1. Nb2W in I4/mmm: SG4 volume of the conventional unit cell (6 atoms) 100.9 Å³, volume per atom 16.81 Å³
2. BaCaF2Br2 in R3m: SevenNet-l3i5 (machine-learned potential) volume of the conventional unit cell (hexagonal axes) 494.8 Å³, number of formula units Z 3